{"formula": "cubic AuCuMg2", "sg": "Fm-3m, No. 225", "case": "Mössbauer signal from 197Au nuclei", "xc": "r2SCAN meta-GGA", "quadrupole splitting ΔEQ of Au [mm/s]": 0.00}
{"formula": "Mo3AuN", "sg": "Pm-3m", "case": "197Au Mössbauer spectrum", "xc": "r2SCAN meta-GGA", "quadrupole splitting ΔEQ of Au [mm/s]": 0.00}
{"formula": "cubic AuGaPdZn", "sg": "F-43m, No. 216", "case": "Mössbauer signal from 197Au nuclei", "xc": "r2SCAN meta-GGA", "quadrupole splitting ΔEQ of Au [mm/s]": 0.00}
{"formula": "cubic AuIr5S8", "sg": "F-43m, No. 216", "case": "Mössbauer signal from 197Au nuclei", "xc": "r2SCAN meta-GGA", "quadrupole splitting ΔEQ of Au [mm/s]": 0.00}